{"compound": "Cu3KTe3", "space_group": "R-3, rhombohedral", "system": "(11-23) slab", "method": "r2SCAN", "work function [eV]": 4.38}